crystal & symmetry & functional & result \\
\hline
Ca$_{3}$Ag$_{2}$Zn & P4/mmm, tetragonal & r2SCAN & energy above hull 37 meV/atom; cohesive energy 2.50 eV/atom; states at Fermi level 0.79 per eV per atom; unenhanced Sommerfeld coefficient 11.16 mJ/(mol K²); density 4.48 g/cm³ \\
Ta$_{8}$B$_{11}$ & Imm2, orthorhombic & r2SCAN & energy above hull 18 meV/atom; cohesive energy 7.74 eV/atom; states at Fermi level 0.23 per eV per atom; unenhanced Sommerfeld coefficient 10.3 mJ/(mol K²); density 13.21 g/cm³; formation energy with spin-orbit coupling -0.802 eV/atom \\